We ran r2SCAN+rVV10 on LiNaGeS3 in P31, no. 144 and found that its net moment per formula unit is 0.00 μB.